Computed values

Formula	Symmetry	Case	Functional	Remark	Result
2H-WSe2	P63/mmc	N on Se's site next to Ta on W's site	r²SCAN	-	association energy ((N_Se–Ta_W) (q = -1) formed from N_Se (q = 0) + Ta_W (q = -1), > 0 is attractive) 0.05 eV; association energy ((N_Se–Ta_W) (q = -2) formed from N_Se (q = -1) + Ta_W (q = -1), > 0 is attractive) -0.41 eV
monoclinic HfO2	P21/c	In on Hf's site next to a vacancy of O	HSE06	-	association energy (Fermi energy at mid-gap, > 0 is attractive) 1.04 eV; association energy (Fermi energy at the conduction band edge, > 0 is attractive) 1.48 eV; association energy (neutral pair from neutral constituents, > 0 is attractive) 4.34 eV
wurtzite AlN	P63mc	B on Al's site next to Ge on Al's site	HSE06	-	association energy (Fermi energy at the valence band edge, > 0 is attractive) -0.46 eV; association energy (Fermi energy at mid-gap, > 0 is attractive) 0.08 eV; association energy (Fermi energy at the conduction band edge, > 0 is attractive) 0.67 eV; association energy (neutral pair from neutral constituents, > 0 is attractive) 0.43 eV
monoclinic gallium(III) oxide	-	(Al_Ga–Si_Ga) defect complex	HSE06	-	association energy (Fermi level at the host's own trapped hole's level, > 0 is attractive) 0.00 eV; association energy (Fermi energy at mid-gap, > 0 is attractive) 0.00 eV; association energy (Fermi energy at the conduction band edge, > 0 is attractive) 0.00 eV; association energy (neutral pair from neutral constituents, > 0 is attractive) 0.00 eV
HfSiO4 (hafnium orthosilicate)	#141	(B_Si–La_Hf) defect complex	PBE0	-	association energy ((B_Si–La_Hf) (q = 0) formed from B_Si (q = +1) + La_Hf (q = -1), > 0 is attractive) 1.58 eV; association energy ((B_Si–La_Hf) (q = -1) formed from B_Si (q = 0) + La_Hf (q = -1), > 0 is attractive) 0.60 eV; association energy ((B_Si–La_Hf) (q = -2) formed from B_Si (q = -1) + La_Hf (q = -1), > 0 is attractive) -0.08 eV
ceria (CeO2)	Fm-3m	Sc on Ce's site next to a vacancy of O	r²SCAN	-	association energy ((Sc_Ce–V_O) (q = +2) formed from Sc_Ce (q = 0) + V_O (q = +2), > 0 is attractive) 0.68 eV; association energy ((Sc_Ce–V_O) (q = +1) formed from Sc_Ce (q = -1) + V_O (q = +2), > 0 is attractive) 0.85 eV
InGaZnO4 (IGZO)	#10	(V_In–V_O) defect complex, chemically ordered alloy	HSE06	-	association energy ((V_In–V_O) (q = 0) formed from V_In (q = -2) + V_O (q = +2), > 0 is attractive) 2.25 eV; association energy ((V_In–V_O) (q = -1) formed from V_In (q = -3) + V_O (q = +2), > 0 is attractive) 2.62 eV
MgO (magnesia)	#225	(B_Mg–Ga_Mg) defect complex	r²SCAN	-	association energy ((B_Mg–Ga_Mg) (q = +2) formed from B_Mg (q = +1) + Ga_Mg (q = +1), > 0 is attractive) 0.02 eV; association energy ((B_Mg–Ga_Mg) (q = 0) formed from B_Mg (q = +1) + Ga_Mg (q = -1), > 0 is attractive) 1.33 eV
diamond cubic Si	Fd-3m	Zn on Si's site next to interstitial C	r²SCAN	Zn_Si–C_i can rearrange into a lower defect	association energy ((Zn_Si–C_i) (q = -1) formed from Zn_Si (q = -1) + C_i (q = 0), > 0 is attractive) 1.31 eV; association energy ((Zn_Si–C_i) (q = -2) formed from Zn_Si (q = -2) + C_i (q = 0), > 0 is attractive) 0.83 eV
zinc-blende GaAs	F-43m	Be on Ga's site next to Se on As's site	r²SCAN	-	association energy ((Be_Ga–Se_As) (q = 0) formed from Be_Ga (q = -1) + Se_As (q = +1), > 0 is attractive) 0.44 eV
quartz (silicon dioxide)	#154	(C_O–Li_i) defect complex	HSE06	C_O–Li_i(+1) is lower with its parts further apart	association energy ((C_O–Li_i) (q = +1) formed from C_O (q = 0) + Li_i (q = +1), > 0 is attractive) -0.20 eV
monoclinic ZrO2	P21/c	Mg on Zr's site next to interstitial F	HSE06	Mg_Zr–F_i(-1) can rearrange into a lower defect; Mg_Zr–F_i can rearrange into a lower defect; the host may rearrange around Mg_Zr(+2); F_i(+1) can rearrange into a lower defect; F_i can rearrange into a lower defect	association energy (Fermi level at the host's own trapped hole's level, > 0 is attractive) -0.50 eV
α-gallium(III) nitride	-	(F_N–Zn_Ga) defect complex	HSE06	-	association energy (Fermi energy at the valence band edge, > 0 is attractive) 1.20 eV; association energy (Fermi energy at mid-gap, > 0 is attractive) 1.54 eV; association energy (Fermi energy at the conduction band edge, > 0 is attractive) 0.60 eV; association energy (neutral pair from neutral constituents, > 0 is attractive) 3.37 eV
HfZrO4 (HZO)	#7	(Mg_Hf–Y_Zr) defect complex, chemically ordered alloy	r²SCAN	the host may rearrange around Mg_Hf(0)	association energy ((Mg_Hf–Y_Zr) (q = -1) formed from Mg_Hf (q = 0) + Y_Zr (q = -1), > 0 is attractive) 0.41 eV
α-aluminum oxide	#167	(Mg_Al–Y_Al) defect complex	r²SCAN	-	association energy ((Mg_Al–Y_Al) (q = +1) formed from Mg_Al (q = 0) + Y_Al (q = +1), > 0 is attractive) 0.29 eV; association energy ((Mg_Al–Y_Al) (q = 0) formed from Mg_Al (q = 0) + Y_Al (q = 0), > 0 is attractive) 0.33 eV; association energy ((Mg_Al–Y_Al) (q = -1) formed from Mg_Al (q = -1) + Y_Al (q = 0), > 0 is attractive) 0.01 eV
rutile TiO2	P42/mnm	Mg on Ti's site next to Mg on Ti's site	HSE06	sensitive to the host's soft mode; Mg_Ti–Mg_Ti(-4) may not be converged	association energy (Fermi energy at mid-gap, > 0 is attractive) -0.04 eV; association energy (Fermi level at the host's own trapped electron's level, > 0 is attractive) -0.04 eV
cubic Sc2O3	Ia-3	Al on Sc's site next to a vacancy of O	r²SCAN	-	association energy ((Al_Sc–V_O) (q = +2) formed from Al_Sc (q = 0) + V_O (q = +2), > 0 is attractive) 0.60 eV; association energy ((Al_Sc–V_O) (q = +1) formed from Al_Sc (q = 0) + V_O (q = +1), > 0 is attractive) 0.24 eV; association energy ((Al_Sc–V_O) (q = 0) formed from Al_Sc (q = 0) + V_O (q = 0), > 0 is attractive) 0.07 eV; association energy ((Al_Sc–V_O) (q = -1) formed from Al_Sc (q = 0) + V_O (q = -1), > 0 is attractive) 0.04 eV
4H-silicon carbide	-	(As_Si–C_i) defect complex	HSE06	-	association energy ((As_Si–C_i) (q = +3) formed from As_Si (q = +1) + C_i (q = +2), > 0 is attractive) -1.37 eV; association energy ((As_Si–C_i) (q = +2) formed from As_Si (q = +1) + C_i (q = +1), > 0 is attractive) -0.74 eV; association energy ((As_Si–C_i) (q = +1) formed from As_Si (q = +1) + C_i (q = 0), > 0 is attractive) -0.06 eV; association energy ((As_Si–C_i) (q = 0) formed from As_Si (q = +1) + C_i (q = -1), > 0 is attractive) 0.71 eV; association energy ((As_Si–C_i) (q = -1) formed from As_Si (q = +1) + C_i (q = -2), > 0 is attractive) 1.30 eV
cubic indium(III) oxide	-	(Si_In–V_O) defect complex	PBE0	-	association energy ((Si_In–V_O) (q = +3) formed from Si_In (q = +1) + V_O (q = +2), > 0 is attractive) 0.58 eV
rutile germania	-	(As_Ge–V_Ge) defect complex	PBE0	As_Ge–v_Ge can rearrange into a lower defect; v_Ge(-4) may not be converged; v_Ge can rearrange into a lower defect	association energy ((As_Ge–V_Ge) (q = -3) formed from As_Ge (q = +1) + V_Ge (q = -4), > 0 is attractive) 1.88 eV
diamond-cubic Ge	Fd-3m	In on Ge's site next to interstitial H	HSE06	-	association energy ((In_Ge–H_i) (q = 0) formed from In_Ge (q = -1) + H_i (q = +1), > 0 is attractive) 0.66 eV
hexagonal La2O3	P-3m1	Hf on La's site next to a vacancy of O	HSE06	-	association energy ((Hf_La–V_O) (q = +3) formed from Hf_La (q = +1) + V_O (q = +2), > 0 is attractive) 0.61 eV; association energy ((Hf_La–V_O) (q = +2) formed from Hf_La (q = +1) + V_O (q = +1), > 0 is attractive) 0.21 eV; association energy ((Hf_La–V_O) (q = +1) formed from Hf_La (q = +1) + V_O (q = 0), > 0 is attractive) 0.16 eV
rhombohedral LaAlO3	R-3c	N on O's site next to Si on Al's site	PBE0	N_O–Si_Al(+5) may not be converged	association energy ((N_O–Si_Al) (q = +5) formed from N_O (q = +4) + Si_Al (q = +1), > 0 is attractive) -0.23 eV
zincblende SiGe	-	(H_i–O_i) defect complex, chemically ordered alloy	HSE06	-	association energy ((H_i–O_i) (q = +1) formed from H_i (q = +1) + O_i (q = 0), > 0 is attractive) 0.59 eV; association energy ((H_i–O_i) (q = -1) formed from H_i (q = -1) + O_i (q = 0), > 0 is attractive) 0.23 eV
cubic yttria	-	(N_O–H_i) defect complex	r²SCAN	-	association energy ((N_O–H_i) (q = +4) formed from N_O (q = +3) + H_i (q = +1), > 0 is attractive) -0.64 eV; association energy ((N_O–H_i) (q = +3) formed from N_O (q = +2) + H_i (q = +1), > 0 is attractive) -0.41 eV; association energy ((N_O–H_i) (q = 0) formed from N_O (q = -1) + H_i (q = +1), > 0 is attractive) 1.87 eV; association energy ((N_O–H_i) (q = -2) formed from N_O (q = -1) + H_i (q = -1), > 0 is attractive) -0.23 eV
3C-gallium(III) phosphide	-	(Zn_Ga–V_P) defect complex	HSE06	v_P can rearrange into a lower defect	association energy (Fermi energy at the valence band edge, > 0 is attractive) 1.44 eV; association energy (Fermi energy at mid-gap, > 0 is attractive) 0.86 eV; association energy (neutral pair from neutral constituents, > 0 is attractive) 2.16 eV
CuAu-I ordered InGaAs2	#115	(V_As–V_In) defect complex, chemically ordered alloy	HSE06	v_In can rearrange into a lower defect	association energy ((V_As–V_In) (q = +1) formed from V_As (q = +1) + V_In (q = 0), > 0 is attractive) 1.66 eV; association energy ((V_As–V_In) (q = 0) formed from V_As (q = +1) + V_In (q = -1), > 0 is attractive) 1.63 eV
c-boron nitride	-	(S_N–V_B) defect complex	r²SCAN	S_N–v_B(0) has rearranged away from the named sites	association energy ((S_N–V_B) (q = 0) formed from S_N (q = +1) + V_B (q = -1), > 0 is attractive) 3.83 eV
rutile stannic oxide	-	(Ga_Sn–In_Sn) defect complex	HSE06	-	association energy ((Ga_Sn–In_Sn) (q = -1) formed from Ga_Sn (q = 0) + In_Sn (q = -1), > 0 is attractive) 0.33 eV; association energy ((Ga_Sn–In_Sn) (q = -2) formed from Ga_Sn (q = -1) + In_Sn (q = -1), > 0 is attractive) -0.35 eV